Computed values

[r²SCANh] Y7Al16NbN24 (Pm): unit-cell volume (48 atoms) = 587.0 Å³, volume per atom = 12.23 Å³
[r2SCAN] Al6Sb5As (P-62m, No. 189): cell volume (12 atoms) = 270.2 Å³